Computed values

Calculations on orthorhombic AlScN2 [No. 65] with PET-OMAD-S (machine-learned potential) yield a unit cell volume (24 atoms) of 237.0 Å³ and a volume per atom of 9.875 Å³.